Simulation summary

- La2OsRu2Ni (space group C2/m): GGA-PBEsol cell volume V (Z = 2) 213.7 Å³, volume per atom 17.80 Å³
- MgNiW4N8 (space group P2/m): r²SCAN cell volume V 149.4 Å³, number of atoms in the cell 14
- BiSiSe3 (space group R-3): HSE06+D3 cell volume V (hexagonal axes) 772.2 Å³, number of atoms in the cell 30
- ZrAgGa$_{2}$ (space group P4/mmm): OFR2 cell volume V 68.51 Å³, number of formula units Z 1, volume per atom 17.13 Å³
- K2AgCoCl6 (space group P-3m1): r²SCAN cell volume V 264.8 Å³, number of atoms in the cell 10
- Ni$_{3}$Cu$_{2}$Ge (space group Cmmm): MACE-MPA-0 (machine-learned potential) cell volume V (12 atoms) 139.6 Å³
- Na2LiGaAs2 (space group Cmce): r²SCAN cell volume V 985.9 Å³, number of atoms in the cell 48
- Ba2Cu3O6 (space group P4212): r²SCAN cell volume V 338.4 Å³, number of atoms in the cell 22
- NaAg$_{4}$Sb$_{2}$ (space group R-3m): PET-OMat-S (machine-learned potential) cell volume V (hexagonal axes, Z = 3) 493.3 Å³, volume per atom 23.49 Å³
- Pb$_{5}$CdSe$_{3}$Te$_{3}$ (space group P3m1): GFN1-xTB (tight binding) cell volume V (Z = 1) 334.7 Å³
- WMoO$_{6}$ (space group R3): r2SCAN+U cell volume V (hexagonal axes) 321.8 Å³, number of formula units Z 3
- ScSiSe$_{3}$ (space group R-3): rVV10 cell volume V (hexagonal axes, 30 atoms) 745.2 Å³, volume per atom 24.84 Å³
- SrNi$_{4}$Si$_{4}$ (space group I4/m): r²SCAN cell volume V (18 atoms) 262.6 Å³, volume per atom 14.59 Å³
- HgZn$_{6}$Te$_{7}$ (space group R3m): r²SCAN cell volume V (hexagonal axes) 1239 Å³, number of atoms in the cell 42
- Ti$_{7}$MoN$_{8}$ (space group Fm-3m): r2SCAN+rVV10 cell volume V 607.4 Å³, number of formula units Z 4
- MnFe$_{2}$Co (space group Imma): MACE-MPA-0 (machine-learned potential) cell volume V 186.1 Å³, number of atoms in the cell 16
- niobium(IV) oxide (space group Pnma): r²SCAN cell volume V (Z = 4) 152.0 Å³
- W$_{3}$MoSO$_{7}$ (space group Pm): PET-OMAD-S+D3(BJ) (machine-learned potential) cell volume V 144.3 Å³, number of atoms in the cell 12
- NaCuS (space group P63/mmc): PET-OMAD-S (machine-learned potential) cell volume V (6 atoms) 105.9 Å³
- Sr3LuIrO6 (space group R-3c): r²SCAN cell volume V (hexagonal axes, 66 atoms) 931.3 Å³, volume per atom 14.11 Å³
- Mg$_{3}$Sc$_{2}$Co$_{2}$ (space group C2/m): vdW-DF2 cell volume V 265.7 Å³, number of formula units Z 2
- Y2InC (space group P63/mmc): HISS cell volume V 183.8 Å³, number of atoms in the cell 8, volume per atom 22.97 Å³
- Ca$_{2}$RhIrO$_{6}$ (space group C2/m): r²SCAN cell volume V (20 atoms) 224.2 Å³
- Y$_{3}$TaN$_{4}$ (space group Cmmm): r²SCAN cell volume V (Z = 2) 211.7 Å³, volume per atom 13.23 Å³
- BaPd$_{2}$As$_{4}$ (space group I4/mmm): r²SCAN cell volume V 331.8 Å³, number of atoms in the cell 14
- HfTiNb$_{4}$Ga$_{6}$ (space group C2/m): MACE-MPA-0 (machine-learned potential) cell volume V 401.2 Å³, number of formula units Z 2, volume per atom 16.72 Å³
- Ni$_{5}$CuBi$_{2}$ (space group Amm2): revPBE cell volume V (Z = 2) 245.6 Å³, volume per atom 15.35 Å³
- Fe$_{4}$Co$_{3}$Ni (space group Im-3m): GGA-PBEsol cell volume V (16 atoms) 175.6 Å³, volume per atom 10.98 Å³
- TiNb$_{2}$B$_{4}$ (space group Immm): r²SCAN cell volume V 142.7 Å³, number of atoms in the cell 14
- LiLaS$_{2}$ (space group Cmmm): HSE cell volume V 382.2 Å³, number of atoms in the cell 16
- Mo$_{2}$S$_{2}$SeTe (space group P3m1): rVV10 cell volume V 126.1 Å³, number of atoms in the cell 6
- Ta$_{2}$MoSi$_{6}$ (space group C222): GGA-PBE cell volume V (18 atoms) 256.6 Å³